Simulation summary

We ran r²SCAN+U on NaVO(AsO4) [P21/c] and found that its total spin moment is 0.00 μB/formula unit.
We ran r²SCAN+U on manganese molybdenum oxide (MnMo2O6) [Pnnm, no. 58] and found that its total spin moment is 7.00 μB/formula unit.
When Gd2Co7-type La2Co7 is calculated with DFT (r2SCAN), the total spin moment is 9.66 μB/formula unit.
When rubidium zinc phosphide (RbZn4P3) [P4/mmm, no. 123] is calculated with DFT (r2SCAN), the total spin moment is 0.00 μB/formula unit.